- CdGaIBr4 (C2/m, monoclinic): r2SCAN+rVV10 calculated minimum direct band gap with spin-orbit coupling 2.62 eV
- vanadium palladium germanide V6PdGe (Pm-3, cubic): r2SCAN 3d orbital population per V atom (occupied states) 4.0, centroid of the occupied V 3d PDOS (EF = 0) -1.65 eV, 4d orbital population per Pd atom (occupied states) 9.1, centroid of the occupied Pd 4d PDOS (EF = 0) -4.46 eV, 4s orbital population per Ge atom (occupied states) 1.4, centroid of the occupied Ge 4s PDOS (EF = 0) -9.80 eV